According to DFT (r2SCAN), CdSe4Zn3 (P-43m, No. 215) has a temperature coefficient of the valence band edge at 300 K (fixed lattice) of 0.16 meV/K, a fixed-lattice zero-point renormalisation of the valence band edge of 35 meV and a VBM renormalization at 300 K without thermal expansion of 69 meV.